compound; space group; case; method; remark; highest-frequency Γ mode without LO–TO splitting [cm^-1]
B3PAsSb; Imm2; at p = 3 GPa; r²SCAN; without LO-TO splitting; 747